Simulation summary

crystal; space group; functional; result
MgSiO3 (magnesium metasilicate); R32, no. 155; r2SCAN; "cell volume (hexagonal axes) 259.2 Å³; number of atoms in the cell 30; volume per atom 8.639 Å³"
TlAgS2; I-4m2, no. 119; r2SCAN; unit cell volume (Z = 2) 192.4 Å³
MgMnNiGa; F-43m, no. 216; r2SCAN; "unit cell volume 225.9 Å³; number of atoms in the cell 16; volume per atom 14.12 Å³"
GaAlSe2; P-6m2; r2SCAN+rVV10; "unit cell volume 198.1 Å³; number of formula units Z 2"